Crystal  Space group  Theory  Result
Y2Rh5GaB2  P4/mbm  r2SCAN  EFG tensor eigenvalue Vzz for Y 9.05 ×10²¹ V/m²; asymmetry parameter of the electric field gradient at Y 0.65; EFG tensor eigenvalue Vzz for Ga 6.11 ×10²¹ V/m²; asymmetry parameter of the electric field gradient at Ga 0.00; magnitude of CQ(Ga) 25.2 MHz; max. NQR freq. (Ga) 12.6 MHz
Cs2LiVF6  C2/m  r2SCAN+U  EFG tensor eigenvalue Vzz for Cs 3.75 ×10²¹ V/m²; asymmetry parameter of the electric field gradient at Cs 0.30; magnitude of CQ(Cs) 0.311 MHz; max. NQR freq. (Cs) 0.066 MHz; EFG tensor eigenvalue Vzz for Li 0.116 ×10²¹ V/m²; asymmetry parameter of the electric field gradient at Li 0.35
Ca2Rh2Sn3  C2/m  r2SCAN  EFG tensor eigenvalue Vzz for Ca -3.06 ×10²¹ V/m²; asymmetry parameter of the electric field gradient at Ca 0.38; magnitude of CQ(Ca) 3.02 MHz; max. NQR freq. (Ca) 0.637 MHz; EFG tensor eigenvalue Vzz for Rh 3.04 ×10²¹ V/m²; asymmetry parameter of the electric field gradient at Rh 0.61
TlCrGeS3  P21/m  r2SCAN  EFG tensor eigenvalue Vzz for Tl -14.0 ×10²¹ V/m²; asymmetry parameter of the electric field gradient at Tl 0.42; EFG tensor eigenvalue Vzz for Cr 0.93 ×10²¹ V/m²; asymmetry parameter of the electric field gradient at Cr 0.38; magnitude of CQ(Cr) 3.39 MHz; max. NQR freq. (Cr) 1.73 MHz
Ag2CuAlF6  C2/m  r2SCAN  EFG tensor eigenvalue Vzz for Ag -6.99 ×10²¹ V/m²; asymmetry parameter of the electric field gradient at Ag 0.14; EFG tensor eigenvalue Vzz for Cu 4.67 ×10²¹ V/m²; asymmetry parameter of the electric field gradient at Cu 0.28; magnitude of CQ(Cu) 24.8 MHz; max. NQR freq. (Cu) 12.6 MHz
Na3AgCl6  P21/c  r2SCAN+rVV10  EFG tensor eigenvalue Vzz for Ag -14.6 ×10²¹ V/m²; asymmetry parameter of the electric field gradient at Ag 0.12
BaMg2Ru2O7  I4/mmm  r2SCAN  EFG tensor eigenvalue Vzz for Ba -5.58 ×10²¹ V/m²; asymmetry parameter of the electric field gradient at Ba 0.00; magnitude of CQ(Ba) 31.8 MHz; max. NQR freq. (Ba) 15.9 MHz; EFG tensor eigenvalue Vzz for Mg 1.17 ×10²¹ V/m²; asymmetry parameter of the electric field gradient at Mg 0.00
RuSeS  Fdd2  r2SCAN  EFG tensor eigenvalue Vzz for S 13.9 ×10²¹ V/m²; asymmetry parameter of the electric field gradient at S 0.18; magnitude of CQ(S) 23.3 MHz; max. NQR freq. (S) 11.7 MHz